DFT results

crystal; space group; case; functional; remark; result
tetragonal ordered In0.5Al0.5P; P-4m2; interstitial hydrogen atom (H_i); DD-RSH-CAM; -; "transition level above valence band (+1/-1) 1.39 eV; transition level below conduction band (+1/-1) 0.99 eV"
MgPt9Zn2; P4/mmm; -; DFT-r2SCAN; -; "field gradient Vzz (Mg) 0.00 ×10²¹ V/m²; field gradient Vzz (Zn) 0.00 ×10²¹ V/m²"
tetragonal K3MnO4 (potassium manganese oxide); I-42m; -; TPSS; doubtful: it includes the strain energy of another functional's geometry; energy of formation -1.65 eV per atom
orthorhombic intermetallic BaMg4Ga2; Cmmm; -; DFT-r2SCAN; -; "nearest neighbours (Ga–Ga) 2.65 Å; nearest neighbours (Mg–Ga) 2.81 Å; nearest neighbours (Ba–Ga) 3.58 Å"
orthorhombic V2O5; Pmmn; XPS O 1s signal; DFT-HSE06; -; binding energy from the valence band top 526.58 eV
monoclinic TiS3 (titanium sulfide); P21/m; scandium-on-titanium substitution (ScTi), 1/8 substitution; DFT (LDA); doubtful: it includes the strain energy of another functional's geometry; substitution energy -0.11 eV
C12H34B12N4; P-1; -; r²SCAN+rVV10; -; "mean Bader basin volume (C) 9.6 Å³; mean Bader basin volume (H) 7.8 Å³; mean Bader basin volume (B) 6.6 Å³; mean Bader basin volume (N) 10.8 Å³"
cubic intermetallic YMgZnAl; F-43m; -; DFT-r2SCAN; -; "interband ε2 (3 eV) 19; interband ε2 (5 eV) 4.7"